Computed values

Calculations on cubic vanadium chromium cobalt silicide (VCrCoSi) in F-43m with DFT-r2SCAN yield an absorption of a small sphere in water (400 to 700 nm) of 6.1 μm²/μm³ and an absorption of a small sphere in water (700 to 1350 nm) of 2.3 μm²/μm³.